Simulation summary

| Compound | Symmetry | Method | Remark | Result |
|---|---|---|---|---|
| a-Ga2O3-ZnO-SnO2 (35.1 mol% Ga2O3 and 18.9 mol% SnO2, balance ZnO) | - | r2SCAN+rVV10 | a learned potential made the glass | mass density (ρ) 5.724 g/cm3; Young's modulus 112.387 GPa; average cation coordination 4.740; average nearest-neighbor bond length 1.957 Å; formation energy relative to the pure elements -1.839 eV/atom |
| layered LiNbO2 | - | vdW-DF3-opt2 | - | calculated density 5.76 g/cm3; E_hull (compound itself excluded from the hull) -122 meV atom⁻¹ |
| Mg3VO4 | #65 | DFT (r2SCAN) | - | calculated density 4.12 g/cm3; E_hull (compound itself excluded from the hull) 18 meV atom⁻¹; E_coh 5.42 eV/atom |
| C2H8I3NSn | #33 | r2SCAN+rVV10 | - | calculated density 3.57 g/cm3 |
| a-SnO2-MgO-ZnO-WO3 (23 mol% MgO, 16 mol% ZnO and 5 mol% WO3, balance SnO2) | - | r2SCAN+rVV10 | a learned potential made the glass | mass density (ρ) 5.894 g/cm3; Young's modulus 114.622 GPa; average cation coordination 5.407; average nearest-neighbor bond length 2.042 Å; formation energy relative to the pure elements -1.977 eV/atom |
| PtTiF4 | #129 | r2SCAN+U | - | calculated density 5.49 g/cm3; E_hull (compound itself excluded from the hull) 350 meV atom⁻¹; density of states at the Fermi energy 0.28 per eV per atom |
| CuMg2InSe4 | #121 | DFT (r2SCAN) | - | calculated density 4.43 g/cm3; E_hull (compound itself excluded from the hull) 20 meV atom⁻¹; E_coh 3.47 eV/atom |
| BaSr6Bi3Fe3O16 | #107 | r2SCAN+U | - | calculated density 6.39 g/cm3 |